Cd15NiSi16N32 (P1) was studied in r2SCAN meta-GGA (remark: the magnetic order is undecided), where its total spin moment equals 2.00 μB/formula unit. Within PBE+U, InCoF<sub>4</sub> (P2<sub>1</sub>/c, no. 14) is found to have a total spin moment of 0.00 μB/formula unit.